Computed values

Crystal & Space group & Case & Theory & Result \\
\hline
ordered Hf$_{0.5}$Ti$_{0.5}$O$_{2}$ & I4$_{1}$md & - & r2SCAN shifted to the HSE06 gap & onset of direct absorption at 1 per μm 4.25 eV; theoretical onset above band gap 0.28 eV; onset of direct absorption at 10 per μm 4.63 eV; direct absorption at 589 nm 0.00 per μm; efficiency of an ideal solar cell 0.5 μm thick by direct absorption 0.0 % \\
NaBa3BiO6 & R-3c & holes & r2SCAN+SOC & Seebeck coefficient at 600 K (doping 1e+18 per cm³) 778 μV/K; Seebeck coefficient at 600 K (doping 1e+19 per cm³) 580 μV/K; Seebeck coefficient at 600 K (doping 1e+20 per cm³) 382 μV/K; Seebeck coefficient at 600 K (doping 1e+21 per cm³) 190 μV/K \\
AgCuPtS$_{2}$ & P2$_{1}$/m & - & r2SCAN+rVV10 & density 8.42 g/cm³; energy above competing phases 111 meV/atom; cohesive energy 4.13 eV/atom \\
iron(II,III) oxide & Imma & double counting: fixed, bands: pbesol, kelvin: 600 & PBEsol+DMFT at 600 K with a fixed double counting, paramagnetic & paramagnet's gap by DMFT 0.0 eV; paramagnet's largest lasting local moment along one axis by DMFT 4.01 μB; largest instantaneous local moment along one axis by DMFT 4.08 μB \\